Calculated properties

MACE-MPA-0 (machine-learned potential) gives pyrochlore Lu2V2O7 [Fd-3m] a unit cell volume (88 atoms) of 991.7 Å³.
r²SCAN+rVV10 gives RbRhTe3 [P63/mmc] a unit cell volume (10 atoms) of 310.4 Å³.
vdW-DF2 gives Fe4Si3Ge [Im-3m] a unit cell volume (16 atoms) of 186.3 Å³ and a volume per atom of 11.65 Å³.
r2SCAN gives CsCuF4 [P-62m] a unit cell volume (Z = 3) of 299.7 Å³ and a volume per atom of 16.65 Å³.
HSE06 predicts that ZnSe [P6_3mc] has a unit cell volume of 371.0 Å³ and a number of formula units Z of 8.
Stillinger-Weber (force field) predicts that Cd4ZnSe2S3 [P1] has a unit cell volume (10 atoms) of 249.0 Å³ and a volume per atom of 24.90 Å³.
r2SCAN predicts that CaAu2O4 [I4_1/a] has a unit cell volume (28 atoms) of 364.0 Å³ and a volume per atom of 13.00 Å³.
LDA predicts that UPdSb [P63/mmc] (remark: doubtful: this method may have relaxed the cell to another structure than the given one) has a unit cell volume of 116.2 Å³ and a number of formula units Z of 2.
Stillinger-Weber (force field) gives Cd3Zn2Te5 [I-4m2] a unit cell volume of 632.3 Å³ and a number of atoms in the cell of 20.
PBEsol predicts that Ta3Sn [P6_3/mmc] has a unit cell volume of 147.7 Å³ and a number of formula units Z of 2.
PBE predicts that VGe2Sb [R3m] has a unit cell volume (hexagonal axes, 12 atoms) of 244.3 Å³.
HSE06 predicts that Cu2InAuSn2 [P-4m2] has a unit cell volume (Z = 1) of 122.1 Å³.
r²SCAN+rVV10 predicts that MnGeP2 [I-42d] has a unit cell volume (Z = 4) of 325.8 Å³.
PBE predicts that beta′-AgZn [Pm-3m] has a unit cell volume (2 atoms) of 32.27 Å³.
PBE+D3 gives zinc blende InN a unit cell volume (8 atoms) of 125.9 Å³.
PBEsol gives Cs4SSe [P4/mmm] a unit cell volume (6 atoms) of 271.8 Å³.
MACE-MPA-0 (machine-learned potential) gives B5N2As2Sb [R3m] a unit cell volume (hexagonal axes) of 349.8 Å³ and a number of formula units Z of 3.
r²SCAN+rVV10 predicts that Ni2InSb3 [P-6m2] has a unit cell volume (Z = 1) of 125.6 Å³ and a volume per atom of 20.94 Å³.
r2SCAN predicts that Sr4Fe4O11 [Pmm2] has a unit cell volume of 230.3 Å³, a number of formula units Z of 1 and a volume per atom of 12.12 Å³.
r²SCAN+SOC predicts that Ti3SiC [Cmcm] has a unit cell volume (20 atoms) of 270.2 Å³ and a volume per atom of 13.51 Å³.
PBE gives tetragonal CsO2 a unit cell volume of 146.4 Å³ and a number of formula units Z of 2.
SevenNet-l3i5 (machine-learned potential) gives Zr2Cu3In2 [R-3m] a unit cell volume (hexagonal axes, Z = 3) of 401.3 Å³ and a volume per atom of 19.11 Å³.
MACE-MPA-0 (machine-learned potential) predicts that AgGaTe2 [R3m] has a unit cell volume (hexagonal axes, 12 atoms) of 389.1 Å³.
PBEsol gives Y2AlGaO6 [R3] a unit cell volume (hexagonal axes) of 349.0 Å³ and a number of formula units Z of 3.